BiNbO4 (Cmc21), (110) surface, 7.6 Å film by HLE17 => conduction band minimum below the vacuum level 5.56 eV
chalcopyrite BeSiAs2(101) (I-42d), terminated by a half layer of As, with Be beneath, from the bulk band edges by HSE06 hybrid DFT => conduction band minimum below the vacuum level 3.43 eV
orthorhombic MgCd2S3(310) (Cmc2_1), MgCd2S3-terminated, with MgCd2S3 beneath, from the bulk band edges by r2SCAN meta-GGA => conduction band minimum below the vacuum level 4.18 eV
tetragonal MgHgSn2As4(110) (I-4), MgSnAs2-terminated, with HgSnAs2 beneath, from the bulk band edges by HSE06 hybrid DFT => conduction band minimum below the vacuum level 4.69 eV
Cs3(B12H12)Cl (R-3m), (10-11) surface, ending in half a plane of Cs2Cl over H, from the bulk band edges by r2SCAN meta-GGA => conduction band minimum below the vacuum level 0.05 eV
monoclinic Na2Mn(SO4)2(11-1) (C2/c), terminated by a half layer of O, with MnO3 beneath, from the bulk band edges by HSE06 hybrid DFT => conduction band minimum below the vacuum level 1.75 eV
monoclinic BiAs3Se6(100) (P2_1/m), thickness t = 21.9 Å by HISS => conduction band minimum below the vacuum level 4.72 eV
CdHg2Zn2Se5 (Imm2), (010) surface, 8.3 Å film by r2SCAN meta-GGA => conduction band minimum below the vacuum level 4.45 eV
monoclinic GeSi5(010) (P2_1/m), 7.7 Å thick hydrogen-passivated film by DFT (PBEsol) => conduction band minimum below the vacuum level 3.56 eV
orthorhombic Ba2TaO5(101) (Pnma), terminated by 2 O, with Ba beneath, from the bulk band edges by HSE06 hybrid DFT => conduction band minimum below the vacuum level 3.98 eV
orthorhombic Sr2HfS4(010) (Pbam), S-terminated, with Hf beneath, from the bulk band edges by r2SCAN+rVV10 => conduction band minimum below the vacuum level 4.39 eV
monoclinic CaP4(001) (P2_1/c), terminated by a half layer of P, with Ca beneath, from the bulk band edges by HSE06 hybrid DFT => conduction band minimum below the vacuum level 2.85 eV